DFT results

## Y2MgMnO6 [P21/c]
r2SCAN+U results
shear modulus: 101 GPa
Young's modulus: 256 GPa
Poisson ratio: 0.26
density: 5.39 g/cm³
hydrostatic bulk modulus: 181 GPa
universal anisotropy index: 0.10

## SrHfIr2Al [I-4m2]
SevenNet-0 (machine-learned potential) results
remark: without LO-TO splitting
top optical phonon: 249 cm-1

## C15 TaCo2 [Fd-3m]
r2SCAN results
log moment slope with log volume: 1.15
hydrostatic bulk modulus: 231 GPa

## Mg2V2O7 [P-1], interstitial H
HSE06 results
transition level above valence band (+1/0): 2.55 eV
transition level below conduction band (+1/0): 1.92 eV
transition level above valence band (0/-1): 3.28 eV
transition level below conduction band (0/-1): 1.19 eV

## MgCo [Fd-3m]
PBEsol+DMFT results
largest lasting moment of a d shell in the paramagnet: 0.640 μB
largest instantaneous moment of a d shell: 1.511 μB

## MgNiSi [P4/nmm]
r2SCAN results
bulk modulus: 99 GPa

## Sc2Zr2O7 [C2/m]
r2SCAN + SOC results
valence spin splitting: 0.00 meV
valence spin splitting coefficient α: 0.00 eV Å
conduction spin splitting: 0.00 meV
conduction spin splitting coefficient α: 0.00 eV Å

## ordered Mg0.5Cd0.5S [R3m]
r2SCAN results
largest shear thickness coupling k2: 4.6 %
largest clamped film e31f: 0.33 C/m²
largest harvesting figure: 1.6 GPa

## Sr2PdAu7 [P-4m2]
r2SCAN results
states at the Fermi level per eV per atom of its element (Sr 4d): 0.18
states at the Fermi level per eV per atom of its element (Pd 4d): 0.16
states at the Fermi level per eV per atom of its element (Au 5d): 0.050

## Ba2ZrO4(001) [I4/mmm]/PbZrO3(001) [Pbam]
r2SCAN+rVV10 results
work of separation: 2.75 J/m²
shortest distance across: 2.10 Å
interface dipole: -1.67 eV

## γ''-NbNi3 [I4/mmm]
PBEsol+DMFT results
calculated band gap: 0.00 eV

## InGaSSe [R3m], -1.6% biaxial strain in the (0001) plane
rVV10 results
calculated band gap: 0.41 eV